Computed values

DFT-r2SCAN run on Sc2MgCSb [No. 123], Mössbauer hyperfine parameters of 121Sb finished: isomer shift at Sb nuclei (InSb standard) = 1.74 mm/s, nuclear quadrupole coupling constant of antimony = 2.31 mm/s, EFG tensor eigenvalue Vzz for Sb = -5.27 ×10²¹ V/m², EFG asymmetry (Sb) = 0.00
r2SCAN+rVV10 run on Zn2InSb2 [No. 139], Mössbauer hyperfine parameters of 121Sb finished: isomer shift at Sb nuclei (InSb standard) = -1.35 mm/s, nuclear quadrupole coupling constant of antimony = 1.64 mm/s, EFG tensor eigenvalue Vzz for Sb = -3.74 ×10²¹ V/m², EFG asymmetry (Sb) = 0.00
r2SCAN+rVV10 run on Li2Ba2SbP [No. 187], Mössbauer hyperfine parameters of 121Sb finished: isomer shift at Sb nuclei (InSb standard) = 1.62 mm/s, nuclear quadrupole coupling constant of antimony = -2.33 mm/s, EFG tensor eigenvalue Vzz for Sb = 5.33 ×10²¹ V/m², EFG asymmetry (Sb) = 0.00
r2SCAN+rVV10 run on Tl3MnSb2Se6 [No. 12], Mössbauer hyperfine parameters of 121Sb finished: isomer shift at Sb nuclei (InSb standard) = -7.07 mm/s, nuclear quadrupole coupling constant of antimony = -0.08 mm/s, EFG tensor eigenvalue Vzz for Sb = 0.183 ×10²¹ V/m², EFG asymmetry (Sb) = 0.36